## rhombohedral BiAlF6 [R-3, no. 148]
DFT-r2SCAN results
volume of the conventional unit cell (hexagonal axes, 24 atoms): 332.1 Å³

## tetragonal MgCd2ZnTe4 [I-4, no. 82]
r2SCAN+rVV10 results
volume of the conventional unit cell: 520.6 Å³
number of formula units Z: 2